Simulation summary

Task: estimate the r²SCAN result for V3Zr2Ge4 (Pnma).
Answer: cell volume V (36 atoms) 573.1 Å³

Task: estimate the r²SCAN result for K2Ca2BiAs (P4mm).
Answer: cell volume V 222.5 Å³, number of formula units Z 1 and volume per atom 37.09 Å³

Task: estimate the HSE result for SnGaCuZr (P-1).
Answer: cell volume V 71.60 Å³ and number of atoms in the cell 4

Task: estimate the r²SCAN result for Ti2TcAl (Pmma).
Answer: cell volume V (8 atoms) 123.4 Å³

Task: estimate the PET-OMAD-S (machine-learned potential) result for Ge7S2Se2Te3 (C2/m).
Answer: cell volume V (28 atoms) 635.2 Å³

Q: What does HSE06+D3 give for α-HIO3?
A: The cell volume V (Z = 4) is 252.0 Å³ and the volume per atom is 12.60 Å³.

Task: estimate the GGA-PBEsol result for AgSrO2 (C2/m).
Answer: cell volume V 241.7 Å³, number of formula units Z 4 and volume per atom 15.11 Å³

Task: estimate the GGA-PBEsol result for ZnBeSi2P4 (C2).
Answer: cell volume V (16 atoms) 281.5 Å³